{"compound": "Mg₂IrCu", "space_group": "P4/mmm", "method": "r2SCAN", "states at Fermi level with spin-orbit coupling [per eV per atom]": 0.29, "cohesive energy with spin-orbit coupling [eV/atom]": 3.65}
{"compound": "Gd₃MgAlS₇", "space_group": "P6₃", "system": "for T = 300 K", "method": "r2SCAN", "lattice thermal conductivity within one 100 nm grain (a) [W/(m K)]": 1.0, "lattice thermal conductivity within one 100 nm grain (b) [W/(m K)]": 1.0, "lattice thermal conductivity within one 100 nm grain (c) [W/(m K)]": 1.9}
{"compound": "La₁₀Se₁₉", "space_group": "P4₂/n", "system": "Hᵢ center, under the most favorable growth conditions for the defect", "method": "r²SCAN+rVV10 with HSE06 band edges", "formation energy with Fermi level at valence band top (charge +1) [eV]": 0.77, "formation energy with Fermi level at valence band top (charge -1) [eV]": 2.28}
{"compound": "HP-(VO)₂P₂O₇", "method": "r²SCAN+U", "rms displacement along one axis at 298 K (V) [Å]": 0.063, "rms displacement along one axis at 298 K (P) [Å]": 0.063, "rms displacement along one axis at 298 K (O) [Å]": 0.088}
{"compound": "BeGeSb₂", "space_group": "I4̄2d", "system": "p-type transport", "method": "r²SCAN + SOC", "remark": "The undoped crystal's own electrons and holes change the coefficient by 10 μV/K or more up to 10¹⁹ per cm³ at 300 K, up to 10¹⁹ at 600 K and up to 10²⁰ at 900 K, and the second set's often at heavier doping and lower temperature too. Those values hang on the gap, and on giving electrons and holes the same relaxation time. r2SCAN usually makes a gap too narrow. HSE06 gives these bands a gap of 0.36 eV", "highest power factor over relaxation time (300 K) [×10¹⁰ W/(m K² s)]": 4.3, "highest power factor over relaxation time (600 K) [×10¹⁰ W/(m K² s)]": 17, "highest power factor over relaxation time (900 K) [×10¹⁰ W/(m K² s)]": 36}
{"compound": "CrB-type ScSi", "method": "r2SCAN", "electron-phonon coupling constant λ": 0.239, "electrons' mean free path at 300 K [nm]": 9.192}
{"compound": "Sc₄Ti₃O₁₂", "space_group": "P1̄", "method": "r2SCAN", "density [g/cm³]": 4.20, "cohesive energy [eV/atom]": 6.99}
{"compound": "Cd₄ZnSTe₂Se₂", "space_group": "C2", "method": "PBEsol", "volume [Å³/atom]": 28.5}
{"compound": "TlUH₂F₈", "space_group": "P1̄", "method": "r²SCAN+rVV10", "electron mass (at 3° from c) [m_e]": 34}
{"compound": "Rh₂Cu₂Zn₃", "space_group": "R3̄m", "method": "r2SCAN", "unscreened plasma energy of free electrons [eV]": 5.27, "least unscreened plasma energy over polarisations [eV]": 4.36, "lowest plasmon [eV]": 13.53, "plasmonic quality −ε1/ε2 at 633 nm": 0.27, "sunlight absorbed by an opaque piece [%]": 36, "daylight through a 10 nm film [%]": 28}
{"compound": "YSnBi", "space_group": "Cmcm", "method": "r²SCAN+rVV10", "resistivity times mean free path along worst axis [×10⁻¹⁶ Ω m²]": 49.7}
{"compound": "trirutile NiSb₂O₆", "system": "for T = 600 K", "method": "r²SCAN+U", "median free path (heat carriers) [nm]": 41, "median speed (heat carriers) [km/s]": 3.8, "median lifetime (heat carriers) [ps]": 9.7}
{"compound": "Ca₄NiAu", "space_group": "C2/c", "method": "r2SCAN", "states at Fermi level with spin-orbit coupling [per eV per atom]": 0.58}
{"compound": "TlPdTc2O8", "space_group": "P-1", "method": "r2SCAN", "electron density of states mass [m_e]": 3.4, "effective density of conduction states at 300 K [per cm³]": 1.6e+20, "distance to the next conduction band of its spin [eV]": 0.25, "hole mass [m_e]": 4.6, "hole density of states mass [m_e]": 7.2, "effective density of valence states at 300 K [per cm³]": 4.9e+20}
{"compound": "Sc₂NbMo₃", "space_group": "R3̄m", "method": "PBEsol", "remark": "without LO-TO splitting", "top optical phonon [cm-1]": 307}
{"compound": "Tutton salt K₂Co(SO₄)₂·6H₂O", "method": "r²SCAN+U", "elastic constant (C44) [GPa]": 10.3, "elastic constant (C55) [GPa]": 15.7, "elastic constant (C66) [GPa]": 9.5, "elastic constant (C15) [GPa]": -4.5, "elastic constant (C25) [GPa]": 0.0, "elastic constant (C35) [GPa]": -1.3}
{"compound": "Mg4Pt2InGe", "space_group": "P-6m2", "method": "r2SCAN", "plasma frequency [eV]": 4.59, "rms Fermi velocity [×10⁵ m/s]": 9.74, "resistivity times mean free path [×10⁻¹⁶ Ω m²]": 23.7, "lowest plasma frequency [eV]": 1.28, "highest plasma frequency [eV]": 5.55, "resistivity times mean free path along best axis [×10⁻¹⁶ Ω m²]": 16.3}
{"compound": "ordered Pt₂Ge₀.₅Si₀.₅", "space_group": "P4/mmm", "method": "r2SCAN", "remark": "metallic, and in good metals electrons carry most of the heat", "bulk over shear modulus": 3.14, "longitudinal sound speed [km/s]": 4.43, "transverse sound speed [km/s]": 2.09, "mean sound speed [km/s]": 2.36, "Debye temperature [K]": 278, "minimum lattice thermal conductivity [W/(m K)]": 0.75}
{"compound": "Pm-3m HfRu(110) on Pm-3m CsHgF3(110)", "method": "r²SCAN+rVV10", "remark": "this method failed a lab check: work of separation", "work of separation [J/m²]": 3.24}
{"compound": "EuCm₃(PO₄)₄", "space_group": "Cm", "method": "r2SCAN", "volume [Å³/atom]": 12.9}
{"compound": "K₃SmAs₂S₈", "space_group": "C2/c", "method": "LAK", "energy of formation [eV/atom]": -1.10}
{"compound": "TaV5W4", "space_group": "P4/mmm", "method": "r2SCAN", "absorption of a small sphere in water (400 to 700 nm) [μm²/μm³]": 11, "absorption of a small sphere in water (700 to 1350 nm) [μm²/μm³]": 5.1}
{"compound": "C12H13NOS", "space_group": "P21", "method": "r²SCAN+rVV10 shifted to the HSE06 gap", "refractive index at long wavelengths": 1.78, "electronic permittivity": 3.16, "refractive index at 589 nm": 1.82, "birefringence at long wavelengths": 0.125, "birefringence at 589 nm": 0.148, "Abbe number": 22}
{"compound": "Rb₃NpV₂Se₆", "space_group": "C2/m", "method": "r²SCAN+rVV10", "site moments (Np) [μB]": 3.24, "site moments (V) [μB]": 2.19}
{"compound": "Mn₂Hg₅", "space_group": "P4/mbm", "method": "r2SCAN", "sizes of spin moments (with spin-orbit coupling, Mn) [μB]": 4.28}
{"compound": "Na₃Ca₂TaO₆", "space_group": "Fddd", "system": "for T = 300 K", "method": "r2SCAN", "frequency below which heat is carried (50%) [cm-1]": 64, "frequency below which heat is carried (90%) [cm-1]": 174}
{"compound": "Ca4N2Se", "space_group": "Cmcm", "method": "HSE06", "electronic permittivity": 5.49, "refractive index": 2.34, "birefringence": 0.038, "reflectance below the gap": 0.162, "electronic polarisability [Å³ per formula unit]": 19.8}
{"compound": "MoFe₃Al₆Si₂", "space_group": "C222", "system": "(011) slab", "method": "r2SCAN", "work function [eV]": 4.46}
{"compound": "GeSeF", "space_group": "C2/m", "method": "r²SCAN+rVV10 shifted to the HSE06 gap", "calculated onset above band gap [eV]": 0.55, "direct absorption at 589 nm [per μm]": 0.00, "efficiency of an ideal solar cell 0.5 μm thick by direct absorption [%]": 3.7}
{"compound": "Zr₂Co", "space_group": "I4/mcm", "system": "(211) slab, outermost layer Co, subsurface Zr", "method": "r2SCAN", "moment within spheres of topmost atoms (Co) [μB]": 1.35}
{"compound": "Hf₄Fe₇Co", "space_group": "P6̄2m", "system": "(0001) slab", "method": "r2SCAN", "surface energy [J/m2]": 2.58}
{"compound": "SnS", "space_group": "Cmcm", "method": "HSE06", "calculated layer band gap [eV]": 2.08}